B2 CdTm by optB88-vdW → heat of formation -0.33 eV per atom
FeVSiO5 (space group P4122) by r2SCAN+U (remark: the magnetic order is undecided) → largest atomic magnetic moment 3.99 Bohr magnetons, spontaneous magnetization 0.00 T, energy gain of the FM state over the most stable alternative spin configuration -133.7 meV per magnetic atom